Within r2SCAN, tetragonal FeCo2Pt9 [P4/mmm, tetragonal] is found to have a formation energy from the elements of -0.19 eV/atom.

Within r²SCAN with spin–orbit coupling, cubic Ba2PbUO6 [Fm-3m, cubic] (remark: The undoped crystal's own electrons and holes change the coefficient by 10 μV/K or more up to 10¹⁸ per cm³ at 900 K, and the second set's often at heavier doping and lower temperature too. Those values hang on the gap, and on giving electrons and holes the same relaxation time. r2SCAN usually makes a gap too narrow. HSE06 gives these bands a gap of 2.46 eV) is found to have a 600 K conductivity-to-relaxation-time ratio (undoped) of 0.00071 ×10¹⁸ per Ω m s and a 900 K conductivity-to-relaxation-time ratio (undoped) of 0.030 ×10¹⁸ per Ω m s.

Selenium replacing sulfur (SeS) (site 2 of 2) in rhombohedral La8As3PS4 [R-3m, rhombohedral] (1 out of 8) was studied in PBEsol, where its substitutional energy equals 0.41 eV.

Cmcm NiB(010) on I41md NbP(001) was studied in r²SCAN+rVV10, where its shortest nearest-neighbour distance across the interface equals 2.41 Å.